Simulation summary

r2SCAN gives Sc5Sb2As [Pnma] a magnetic moment per atom of 0.08 μ_B/atom.
r2SCAN+rVV10 gives Nb3ReSe8 [Cm] a magnetic moment per atom of 0.00 μ_B/atom.
r2SCAN predicts that AlPtFe2 [F-43m] has a magnetic moment per atom of 1.33 μ_B/atom.
r2SCAN gives IrFe [P-6m2] a magnetic moment per atom of 0.00 μ_B/atom.
r2SCAN+rVV10 predicts that CdCuCs2Br6 [I4/mmm] has a magnetic moment per atom of 0.00 μ_B/atom.
r2SCAN gives TiW2O6 [P21/c] a magnetic moment per atom of 0.00 μ_B/atom.
HSE06 gives ScY3O6 [R-3] a magnetic moment per atom of 0.00 μ_B/atom.
r2SCAN predicts that RhMnSi [Pnma] has a magnetic moment per atom of 1.28 μ_B/atom.
r2SCAN predicts that Fe9Ge [C2/m] has a magnetic moment per atom of 2.29 μ_B/atom.
r2SCAN+rVV10 predicts that Nb3LaSr3O12 [R3] has a magnetic moment per atom of 0.00 μ_B/atom.
HISS predicts that MnB2GeO6 [R-3] (spins alternating (0001) planes) has a magnetic moment per atom of 0.00 μ_B/atom.
vdW-DF2 predicts that C15 V2Zr has a magnetic moment per atom of 0.00 μ_B/atom.
r2SCAN gives SnAgCe [P63mc] a magnetic moment per atom of 0.00 μ_B/atom.
r2SCAN predicts that V4ZrB2 [Cmmm] has a magnetic moment per atom of 0.00 μ_B/atom.
r2SCAN+U predicts that ordered Sr1.5Ca0.5MnO4 [P4mm] has a magnetic moment per atom of 0.00 μ_B/atom.
r2SCAN gives InAuZn2O4 [R-3m] a magnetic moment per atom of 0.00 μ_B/atom.